{"formula": "V3Se2Te4", "sg": "No. 187", "xc": "PBEsol+DMFT", "electronic heat capacity coefficient γ [mJ/(mol K²)]": 57.330}
{"formula": "Ni7Cu", "sg": "No. 225", "case": "lattice fixed to that of Ni7Ag", "xc": "PBEsol+DMFT", "electronic heat capacity coefficient γ [mJ/(mol K²)]": 168.24}
{"formula": "CoNi2Cu", "sg": "No. 139", "xc": "PBEsol+DMFT", "electronic heat capacity coefficient γ [mJ/(mol K²)]": 118.64}
{"formula": "Ni2Pd7", "sg": "Fmmm", "xc": "PBEsol+DMFT", "electronic heat capacity coefficient γ [mJ/(mol K²)]": 54.342}